Ti<sub>2</sub>CoNiSi<sub>4</sub> (titanium cobalt nickel silicide) [Pm, #6] was studied in r2SCAN, where its density of electronic states g(E) within roughly 0.2 eV on either side of the Fermi level equals 0.392 states/eV per atom.